MACE-MPA-0 (machine-learned potential) run on Sn₉Pb₃O₁₆ (tin lead oxide) (C222) finished: unit cell volume (56 atoms) = 1028 Å³
PBEsol run on Mg₆Zn₂SeS₅Te₂ (Fmm2) finished: unit cell volume = 1559 Å³, number of formula units Z = 4, volume per atom = 24.36 Å³
r2SCAN+U run on KAgNi₂F₆ (potassium silver nickel fluoride) (Pmn2₁) finished: volume of the unit cell = 251.0 Å³, number of atoms in the cell = 20, volume per atom = 12.55 Å³
r2SCAN run on NdAgTi₂O₆ (neodymium silver titanium oxide) (Cmcm) finished: unit cell volume (Z = 4) = 458.4 Å³